Computed values

Rb2ZrSiO5 in Pnma, no. 62 by r2SCAN → conventional cell volume 521.6 Å³, number of atoms in the cell 36
B1 cadmium monoxide by PBEsol → conventional cell volume 103.1 Å³, number of formula units Z 4
Sc4In2YN7 in R3m, no. 160 by PET-MAD-S 1.6+D3(BJ) (machine-learned potential) → cell volume V (hexagonal axes) 502.1 Å³, number of formula units Z 3
Mg2SnHg2Se5 in R3m, no. 160 by PBEsol → cell volume (hexagonal axes, Z = 3) 677.8 Å³
PbTa2S4 in R32, no. 155 by r2SCAN+rVV10 → conventional cell volume (hexagonal axes) 3066 Å³, number of atoms in the cell 147, volume per atom 20.86 Å³
Sr2MgSbO6 in Fm-3m by r2SCAN → unit-cell volume (40 atoms) 510.4 Å³
rutile-type iridium(IV) oxide by r2SCAN → conventional cell volume (6 atoms) 63.67 Å³
Mn3Co3In2N2 in Pmmm, no. 47 by MACE-MPA-0 (machine-learned potential) → volume of the conventional unit cell 119.0 Å³, number of formula units Z 1, volume per atom 11.90 Å³
tetragonal bismuth iron oxide by rev-vdW-DF2 → volume of the conventional unit cell 65.53 Å³, number of atoms in the cell 5, volume per atom 13.11 Å³
BaCaZr2O6 in P4/mmm, no. 123 by r2SCAN → unit cell volume 143.8 Å³, number of formula units Z 1, volume per atom 14.38 Å³
InAl2Se3 in C2/m, no. 12 by PET-OMat-S+D3(BJ) (machine-learned potential) → unit cell volume (24 atoms) 631.9 Å³
full-Heusler TaFe2Al in Fm-3m by r2SCAN+rVV10 → cell volume (16 atoms) 200.3 Å³